First-principles data

Crystal	Case	Method	Remark	Result
amorphous ZrO2	Eu substituting for Zr, average over sites	HSE	this method missed its lab check; a learned potential made the glass	vertical level above valence band (charge 0 to -1) 2.69 eV; vertical level below conduction band (charge 0 to -1) 2.57 eV; vertical level above valence band (charge -1 to -2) 5.05 eV; vertical level below conduction band (charge -1 to -2) 0.16 eV; vertical level above valence band (charge -2 to -1) 3.11 eV; vertical level below conduction band (charge -2 to -1) 2.10 eV
amorphous Na2Si2O5	Sb substituting for Si, average over sites	HSE	this method missed its lab check; a learned potential made the glass; HSE06 spreads holes too much in silica	vertical level above valence band (charge +1 to 0) 4.76 eV; vertical level below conduction band (charge +1 to 0) 0.46 eV; vertical level above valence band (charge 0 to -1) 4.17 eV; vertical level below conduction band (charge 0 to -1) 1.05 eV; vertical level above valence band (charge -1 to 0) 0.55 eV; vertical level below conduction band (charge -1 to 0) 4.67 eV